Calculated properties

* MgInGaTe4 in I-4, #82: the study of doping limits (r²SCAN+rVV10, against HSE06's band edges) n-type doping limit (E_CBM − EF) 0.67 eV, EF − EV at the p-type doping limit 0.74 eV, min(n-type doping limit below CBM, p-type doping limit above VBM) 0.67 eV